1. GaNaSe2 (space group I-42d): LDA cell volume V (Z = 4) 403.1 Å³
2. ordered Hg0.25Zn0.75Se (space group R3m): HSE06 conventional cell volume (hexagonal axes) 591.6 Å³, number of atoms in the cell 24
3. Se2Te2VW (space group P-6m2): rev-vdW-DF2 unit cell volume (6 atoms) 135.1 Å³
4. Mg3MoP4 (space group Pmn21): PBEsol unit cell volume 374.2 Å³, number of atoms in the cell 16, volume per atom 23.38 Å³
5. F3In (space group Pm-3m): vdW-DF-C09 unit-cell volume 72.93 Å³, number of atoms in the cell 4, volume per atom 18.23 Å³
6. Sr8Cr7WO32 (space group P1): r2SCAN volume of the conventional unit cell 695.5 Å³, number of formula units Z 1
7. Ni2Cu3Zn4Ga (space group P4/mmm): r2SCAN unit cell volume (Z = 1) 121.6 Å³
8. SnS2 (space group Ibam): PET-OMAD-S+D3(BJ) (machine-learned potential) unit-cell volume (12 atoms) 312.5 Å³, volume per atom 26.04 Å³
9. O5Sn3V (space group P1): r2SCAN+U+rVV10 conventional cell volume (9 atoms) 147.2 Å³
10. Na2O6SeZr (space group R-3): r2SCAN conventional cell volume (hexagonal axes, 30 atoms) 331.1 Å³
11. Ba2O6TlV (space group R-3): HSE06 (remark: doubtful) unit cell volume (hexagonal axes, Z = 3) 413.2 Å³
12. MnNi4 (space group I4/m): r2SCAN unit-cell volume (10 atoms) 111.1 Å³, volume per atom 11.11 Å³
13. PdS4Sn (space group C2/m): r2SCAN+rVV10 volume of the conventional unit cell (12 atoms) 247.5 Å³
14. Al2CdN4Si (space group Pnma): r2SCAN+rVV10 unit cell volume (Z = 4) 361.6 Å³
15. ordered CaMg0.5Hg0.5As2 (space group I-4m2): MACE-MPA-0 (machine-learned potential) unit cell volume (16 atoms) 367.6 Å³, volume per atom 22.97 Å³
16. Al5Mg2 (space group I4/mmm): PET-OMAD-S (machine-learned potential) volume of the unit cell (14 atoms) 246.7 Å³, volume per atom 17.62 Å³